First-principles data

Zr<sub>4</sub>AlAs (zirconium aluminum arsenide) (space group #124) was studied in r2SCAN, where its permittivity at 633 nm (ε1) equals 1.6 and its permittivity at 633 nm (ε2) equals 22.
Within r2SCAN, Sc3NiCu2Zn3 (space group P-62m) is found to have a permittivity at 633 nm (ε1) of -0.49 and a permittivity at 633 nm (ε2) of 19.
Within r2SCAN, NbRuPtGa (space group I-4m2) is found to have a permittivity at 633 nm (ε1) of 13 and a permittivity at 633 nm (ε2) of 26.
the Ta-Mn-Ru compound Ta<sub>3</sub>Mn<sub>2</sub>Ru (space group #123) was studied in r2SCAN, where its permittivity at 633 nm (ε1) equals 19 and its permittivity at 633 nm (ε2) equals 29.
the Ba-Rh-Al compound BaRhAl<sub>2</sub> (space group #63) was studied in r2SCAN, where its permittivity at 633 nm (ε1) equals -2.2 and its permittivity at 633 nm (ε2) equals 7.7.
Within r2SCAN, the Sr-Au-Zn-Ga compound SrAuZnGa<sub>2</sub> (space group #119) is found to have a permittivity at 633 nm (ε1) of -3.9 and a permittivity at 633 nm (ε2) of 15.
Within r2SCAN, the Mg-Rh-In compound Mg<sub>2</sub>RhIn<sub>5</sub> (space group #63) is found to have a permittivity at 633 nm (ε1) of -22 and a permittivity at 633 nm (ε2) of 29.
Y<sub>3</sub>TeO<sub>7</sub> (space group #63) was studied in r2SCAN, where its permittivity at 633 nm (ε1) equals 4.5 and its permittivity at 633 nm (ε2) equals 0.03.
Within r2SCAN+rVV10, La<sub>2</sub>NiBeI (lanthanum nickel beryllium iodide) (space group #187) is found to have a permittivity at 633 nm (ε1) of 2.1 and a permittivity at 633 nm (ε2) of 12.
Within r2SCAN, the Mg-Ir-Cu compound Mg<sub>2</sub>IrCu (space group #123) is found to have a permittivity at 633 nm (ε1) of -4.7 and a permittivity at 633 nm (ε2) of 14.
the Sr-In-Ga compound Sr<sub>2</sub>InGa<sub>3</sub> (space group #8) was studied in r2SCAN, where its permittivity at 633 nm (ε1) equals 10 and its permittivity at 633 nm (ε2) equals 28.
the Ca-Ag-Ga compound Ca<sub>3</sub>Ag<sub>2</sub>Ga<sub>7</sub> (space group #166) was studied in r2SCAN, where its permittivity at 633 nm (ε1) equals -10 and its permittivity at 633 nm (ε2) equals 19.
Within r2SCAN, the V-Ru-Rh compound V<sub>3</sub>Ru<sub>2</sub>Rh (space group #123) is found to have a permittivity at 633 nm (ε1) of 0.37 and a permittivity at 633 nm (ε2) of 30.
La2Rh4Sb3 (space group Cmce) was studied in r2SCAN, where its permittivity at 633 nm (ε1) equals 2.6 and its permittivity at 633 nm (ε2) equals 18.
the Ba-Ag-In-Ga compound BaAgIn<sub>2</sub>Ga (space group #107) was studied in r2SCAN, where its permittivity at 633 nm (ε1) equals -7.1 and its permittivity at 633 nm (ε2) equals 18.
Within r2SCAN, the V-Mo compound VMo<sub>2</sub> (space group #139) is found to have a permittivity at 633 nm (ε1) of 0.50 and a permittivity at 633 nm (ε2) of 28.
the Sc-Pt-Zn compound Sc<sub>2</sub>PtZn (space group #225) was studied in r2SCAN, where its permittivity at 633 nm (ε1) equals -2.5 and its permittivity at 633 nm (ε2) equals 6.3.
the Ba-Pd-Ga compound BaPdGa<sub>3</sub> (space group #63) was studied in r2SCAN, where its permittivity at 633 nm (ε1) equals -8.3 and its permittivity at 633 nm (ε2) equals 15.